Task: estimate the r2SCAN+rVV10 result for triclinic C₁₄H₁₅BrClN₃O₃ (#2).
Answer: cell volume V (Z = 2) 729.6 Å³

Task: estimate the r2SCANh result for triclinic Lu₁₅O₄₈PbTcW₇ (#1).
Answer: conventional cell volume (72 atoms) 866.2 Å³

Task: estimate the GFN1-xTB (tight binding) result for tetragonal AlAs₃Ga₂ (#119).
Answer: volume of the conventional unit cell 278.5 Å³ and number of formula units Z 2

Q: What does GGA-PBE give for rhombohedral Al₂BiO₆Sc (#146)?
A: The conventional cell volume (hexagonal axes) is 338.6 Å³ and the number of atoms in the cell is 30.

Task: estimate the r²SCAN result for orthorhombic IrZr (#51).
Answer: cell volume 71.42 Å³ and number of atoms in the cell 4

Task: estimate the vdW-DF3-opt2 result for trigonal Nb₃S₄ (#164).
Answer: volume of the unit cell (7 atoms) 118.3 Å³

Task: estimate the r²SCAN result for rhombohedral Fe₉Mo₂Zr (#166).
Answer: unit cell volume (hexagonal axes) 478.8 Å³ and number of formula units Z 3

Task: estimate the MACE-MPA-0 (machine-learned potential) result for tetragonal Al₂NiPt (#119).
Answer: volume of the conventional unit cell (8 atoms) 107.5 Å³

Q: What does r2SCAN+rVV10 give for hexagonal lead polonide (#194)?
A: The cell volume V (Z = 2) is 146.8 Å³.

Q: What does PET-MAD-S 1.6 (machine-learned potential) give for orthorhombic AsSbSiZn (#24)?
A: The conventional cell volume (Z = 4) is 391.0 Å³.

Task: estimate the HSE result for orthorhombic CoLi₂O₁₂P₄ (#62).
Answer: unit cell volume (Z = 4) 890.0 Å³

Task: estimate the PET-MAD-S 1.6 (machine-learned potential) result for In3Ga2As5 (Imm2).
Answer: volume of the unit cell (20 atoms) 522.0 Å³